formula & method & remark & calculated E$_{g}$,ins [eV] \\
\hline
4H-SiC/a-TaYO$_{4}$ interface & dielectric-dependent PBE0 & a learned potential made the glass & 5.929 \\
SiGe/a-Si$_{0.6}$Hf$_{0.4}$O$_{2}$ interface & dielectric-dependent PBE0 & a learned potential made the glass; this method failed its lab check & 7.980 \\
GaN/a-Zn$_{0.6}$Ta$_{0.4}$O$_{1.6}$ interface & dielectric-dependent PBE0 & a learned potential made the glass & 5.231 \\
4H-SiC/a-Hf$_{0.7}$Nb$_{0.3}$O$_{2.15}$ interface & dielectric-dependent PBE0 & a learned potential made the glass & 5.575 \\
4H-SiC/a-B$_{2}$Ge$_{2}$O$_{7}$ interface & dielectric-dependent PBE0 & a learned potential made the glass & 8.302 \\
4H-SiC/a-Ta$_{0.8}$Zr$_{0.2}$O$_{2.4}$ interface & dielectric-dependent PBE0 & a learned potential made the glass & 5.56 \\